Calculated properties

Within r²SCAN's bands fitted to HSE06's (with spin-orbit coupling), AgCuZn2Au2Si2Te8 (space group P1) is found to have an Eg used (HSE06+SOC) of 0.98 eV.
Y₃InSe₆ (space group R3) was studied in r²SCAN's bands fitted to HSE06's (with spin-orbit coupling), where its Eg used (HSE06+SOC) equals 1.97 eV.